Calculated properties

At the optB88-vdW level, GaInTe2 (P-6m2) shows a unit cell volume of 272.3 Å³, a number of formula units Z of 2 and a volume per atom of 34.04 Å³.